RPBE run on tetragonal Sn2InAgBa (space group I4mm), (112) surface finished: RPBE ΔE_ads(*C) = 4.13 eV
RPBE run on orthorhombic Sn6CoSc2 (space group Cmmm), (010) surface finished: RPBE ΔE_ads(*C) = 2.39 eV